DFT results

V3AlH3 [Pm-3n]
functional: r²SCAN
400–700 nm absorption cross section per volume of a sphere in water in the small-particle limit: 12 μm²/μm³
700–1350 nm absorption cross section per volume of a sphere in water in the small-particle limit: 3.9 μm²/μm³

TaMnNiPt [Pmmm]
functional: r²SCAN
Ta-site V<sub>zz</sub>: -3.96 ×10²¹ V/m²
absolute value of eQV_zz/h at the tantalum nucleus: 303 MHz
frequency of the uppermost Ta NQR line: 64.0 MHz
Mn-site V<sub>zz</sub>: -2.01 ×10²¹ V/m²
η of the EFG at Mn: 0.91

rock-salt CrN [Fm-3m], (111) surface, ending in half a plane of N over Cr
functional: r²SCAN
N surface-atom displacement along the outward normal, referenced to the slab center: -0.23 angstrom

NiCuAuZn [Pmmm]
functional: r²SCAN
dimensionless electron–phonon coupling (EPC) strength λ: 0.13
proportion of the total e-ph coupling strength λ carried by the three lowest-lying branches: 35 %
T<sub>c</sub>: 0.00 K
anisotropic superconducting transition temperature: 0.00 K
γ (with electron-phonon mass enhancement): 2.5 mJ/(K² mol of formula units)
spin-summed density of states at the Fermi energy: 0.24 per eV per atom

HfIr2In [I4/mmm]
functional: PET-MAD-S 1.6 (machine-learned potential)
remark: without LO-TO splitting
highest phonon wavenumber at q = 0 (without LO–TO splitting): 188 1/cm

ZrFe<sub>6</sub>Ge<sub>6</sub> [P6/mmm]
functional: r²SCAN
reflectivity at 450 nm: 47 %
reflectivity at 550 nm: 51 %
reflectivity at 633 nm: 53 %
reflectivity at 650 nm: 52 %

BaCa2Bi2 [P-3m1], electrons
functional: HSE06 + spin-orbit coupling
Seebeck coefficient α for a doping density of 1e+18/cm³ at 900 K: -664 μV/K
Seebeck coefficient α for a doping density of 1e+19/cm³ at 900 K: -473 μV/K
Seebeck coefficient α for a doping density of 1e+20/cm³ at 900 K: -277 μV/K
Seebeck coefficient α for a doping density of 1e+21/cm³ at 900 K: -101 μV/K

Ag<sub>3</sub>Sn<sub>2</sub>Si<sub>3</sub>P<sub>6</sub> [I-43m]
functional: GW (G₀W₀@r2SCAN)
calculated smallest direct gap: 0.60 eV
Z<sub>VBM</sub>: 0.76
Z(CBM): 0.76
calculated band gap in the presence of spin-orbit coupling: 0.54 eV
calculated minimum direct band gap with spin-orbit coupling: 0.59 eV

La<sub>2</sub>Ni<sub>2</sub>Ga [Cmmm]
functional: r²SCAN
color coordinate L*: 81
color coordinate a*: -2
CIELAB yellow-blue coordinate b*: 3
C*<sub>ab</sub>: 4

TiCu<sub>2</sub>Zn [P4/mmm]
functional: r²SCAN
real permittivity ε′ at 633 nm: -2.7
dielectric loss factor ε″ at 633 nm wavelength: 9.1

Zr2Si [P-62m], (10-10) surface, 6.3 Å film
functional: r2SCAN+SOC
near-Fermi-level density of states (DOS, window half-width ≈ 0.2 eV): 1.427 states/eV per atom

Ca3Ni3Si2 [Pnma]
functional: r²SCAN
calcium 3d density of states at the Fermi energy per eV per calcium atom: 0.39
nickel 3d density of states at the Fermi energy per eV per nickel atom: 0.48
silicon 3p density of states at the Fermi energy per eV per silicon atom: 0.39

Rb2NaHgF6 [I4/m]
functional: r²SCAN
m<sub>h</sub>* (ab plane): 9.7 m₀
hole mass parallel to the c-axis: 3.8 m₀

La<sub>4</sub>Y<sub>5</sub> [I4/mmm]
functional: r²SCAN
first-neighbor distance r(Y–Y): 3.55 angstrom
first-neighbor distance r(La–La): 3.61 angstrom
minimum La–Y interatomic distance: 3.68 angstrom

Zr<sub>5</sub>Ru<sub>4</sub>Ir [P4/mmm]
functional: r²SCAN
ρλ along the worst axis: 21.3 ×10⁻¹⁶ Ω m²

CdIn4Sb4S [Imm2]
functional: HSE
calculated smallest direct gap: 0.32 eV
calculated band gap in the presence of spin-orbit coupling: 0.18 eV